Calculated properties

crystal & symmetry & system & theory & partial atomic volume of a single added B atom [Å³] & change in total magnetic moment of the cell on adding one B atom [Bohr magnetons] \\
\hline
MgTe$_{5}$Zn$_{4}$ & P3m1 & $\mathrm{B_{i}}$ & r²SCAN+rVV10 & 7.8 & 1 \\